DFT results

Sn (100) deposited on Y4C5 (010) / r2SCAN+rVV10 / W_sep 1.88 J/m² / minimum atom–atom distance between film and substrate 2.27 angstrom / contact potential difference 0.968 eV
Ca5Ag2Zn (I4/mcm) / r2SCAN meta-GGA / visible transmittance T_vis at a film thickness of 10 nm 50 % / spectral width of the hyperbolic regime 0.00 eV / mean imaginary part of the interband dielectric function from 800 to 2500 nm 37